DFT results

| Compound | Symmetry | Theory | Result |
|---|---|---|---|
| Zn<sub>3</sub>Pd<sub>12</sub>V | P4/mmm, No. 123 | r2SCAN | unit cell volume (16 atoms) 232.2 Å³ |
| BeSiAs2 | Pmn21 | PBEsol | unit cell volume (8 atoms) 151.2 Å³; volume per atom 18.89 Å³ |
| FeBa<sub>2</sub>O<sub>3</sub> | Immm, No. 71 | HSE06 | unit cell volume 209.3 Å³; number of formula units Z 2; volume per atom 17.44 Å³ |
| NbNa<sub>2</sub>O<sub>3</sub>F | I4mm, No. 107 | SevenNet-0 (machine-learned potential) | unit cell volume (Z = 2) 195.2 Å³; volume per atom 13.94 Å³ |
| Ga<sub>5</sub>InN<sub>5</sub>As | P3m1, No. 156 | PET-OMat-S+D3(BJ) (machine-learned potential) | unit cell volume (12 atoms) 164.6 Å³ |
| Ni<sub>3</sub>Pd<sub>3</sub>GeSi<sub>2</sub> | P-6, No. 174 | PBEsol | unit cell volume 113.4 Å³; number of formula units Z 1; volume per atom 12.60 Å³ |
| CdSiS3 | R-3 | r2SCAN | unit cell volume (hexagonal axes) 571.0 Å³; number of atoms in the cell 30 |
| ScRbO<sub>2</sub> | P6<sub>3</sub>/mmc, No. 194 | r²SCANh | unit cell volume 116.3 Å³; number of formula units Z 2; volume per atom 14.54 Å³ |